Formula	Theory	Result
Al0.25Ga0.75N/In0.1875Al0.8125N on ZnO(0001)	HSE06+SOC	calculated energy gap of Al0.25Ga0.75N 3.445 eV; calculated energy gap of In0.1875Al0.8125N 3.665 eV
SrTiO3/YAl0.25Lu0.75O3 interface grown on NdScO3(001)	a dielectric-dependent hybrid+SOC	calculated energy gap of SrTiO3 3.332 eV; calculated energy gap of YAl0.25Lu0.75O3 6.266 eV
Si/Si0.875Sn0.125 interface grown on Si(001)	HSE06+SOC	calculated energy gap of Si 1.12 eV; calculated energy gap of Si0.875Sn0.125 0.600 eV